Simulation summary

## Na4ClF3 [Pm-3m, no. 221]
BLYP results
remark: doubtful: the cell and its end members may not have kept one structure
energy of mixing ΔE_mix (reference states: NaCl and NaF, both in space group Fm-3m): 119.3 meV/atom